Simulation summary

[r2SCAN+rVV10] CaIn3Bi2 in C2/c, No. 15: plasma energy = 3.94 eV, rms band velocity at the Fermi level = 7.28 ×10⁵ m/s, ρλ = 25.3 ×10⁻¹⁶ Ω m², minimum plasma energy ħω_p = 3.49 eV, ωp,max = 4.46 eV, resistivity–mean free path product along the best axis = 21.0 ×10⁻¹⁶ Ω m²
[r2SCAN] Sc4GeTe3 in I4/mmm, No. 139: plasma energy = 3.49 eV, rms band velocity at the Fermi level = 4.89 ×10⁵ m/s, ρλ = 20.8 ×10⁻¹⁶ Ω m², minimum plasma energy ħω_p = 2.43 eV, ωp,max = 3.91 eV, resistivity–mean free path product along the best axis = 17.1 ×10⁻¹⁶ Ω m²
[r2SCAN] ZrCo3B in Pm-3m, No. 221: plasma energy = 1.50 eV, rms band velocity at the Fermi level = 1.73 ×10⁵ m/s, ρλ = 47.6 ×10⁻¹⁶ Ω m²
[r2SCAN] YPt7Sn2Ge2 in I4/mmm, No. 139: plasma energy = 4.34 eV, rms band velocity at the Fermi level = 6.90 ×10⁵ m/s, ρλ = 19.3 ×10⁻¹⁶ Ω m², minimum plasma energy ħω_p = 2.80 eV, ωp,max = 4.93 eV, resistivity–mean free path product along the best axis = 15.1 ×10⁻¹⁶ Ω m²
[r2SCAN] Pt8Cu2In in C2/m: plasma energy = 3.32 eV, rms band velocity at the Fermi level = 3.04 ×10⁵ m/s, ρλ = 16.4 ×10⁻¹⁶ Ω m², minimum plasma energy ħω_p = 3.16 eV, ωp,max = 3.56 eV, resistivity–mean free path product along the best axis = 14.8 ×10⁻¹⁶ Ω m²
[r2SCAN] ZrRhGa2 in Cmcm, No. 63: plasma energy = 4.13 eV, rms band velocity at the Fermi level = 4.98 ×10⁵ m/s, ρλ = 15.9 ×10⁻¹⁶ Ω m², minimum plasma energy ħω_p = 3.20 eV, ωp,max = 4.85 eV, resistivity–mean free path product along the best axis = 11.4 ×10⁻¹⁶ Ω m²
[r2SCAN] Mg16ZnAl12 in Cm: plasma energy = 4.26 eV, rms band velocity at the Fermi level = 6.55 ×10⁵ m/s, ρλ = 19.4 ×10⁻¹⁶ Ω m², minimum plasma energy ħω_p = 4.16 eV, ωp,max = 4.34 eV, resistivity–mean free path product along the best axis = 18.9 ×10⁻¹⁶ Ω m²
[r2SCAN+rVV10] Ba3TlBr in P21/m, No. 11: plasma energy = 1.79 eV, rms band velocity at the Fermi level = 3.21 ×10⁵ m/s, ρλ = 53.3 ×10⁻¹⁶ Ω m², minimum plasma energy ħω_p = 0.98 eV, ωp,max = 2.58 eV, resistivity–mean free path product along the best axis = 28.0 ×10⁻¹⁶ Ω m²
[r2SCAN] YPdIn2 in Cmcm, No. 63: plasma energy = 3.77 eV, rms band velocity at the Fermi level = 5.48 ×10⁵ m/s, ρλ = 20.2 ×10⁻¹⁶ Ω m², minimum plasma energy ħω_p = 3.07 eV, ωp,max = 4.37 eV, resistivity–mean free path product along the best axis = 15.3 ×10⁻¹⁶ Ω m²
[r2SCAN] Ta3FeRu2 in Cmmm: plasma energy = 3.01 eV, rms band velocity at the Fermi level = 3.66 ×10⁵ m/s, ρλ = 21.8 ×10⁻¹⁶ Ω m², minimum plasma energy ħω_p = 2.75 eV, ωp,max = 3.29 eV, resistivity–mean free path product along the best axis = 19.1 ×10⁻¹⁶ Ω m²
[r2SCAN] PaCrAl in C2/m: plasma energy = 3.03 eV, rms band velocity at the Fermi level = 2.80 ×10⁵ m/s, ρλ = 16.3 ×10⁻¹⁶ Ω m², minimum plasma energy ħω_p = 2.33 eV, ωp,max = 3.91 eV, resistivity–mean free path product along the best axis = 11.0 ×10⁻¹⁶ Ω m²
[r2SCAN] La3IrPt2Sn3 in P-62m, No. 189: plasma energy = 2.78 eV, rms band velocity at the Fermi level = 4.86 ×10⁵ m/s, ρλ = 32.7 ×10⁻¹⁶ Ω m², minimum plasma energy ħω_p = 2.42 eV, ωp,max = 3.40 eV, resistivity–mean free path product along the best axis = 22.7 ×10⁻¹⁶ Ω m²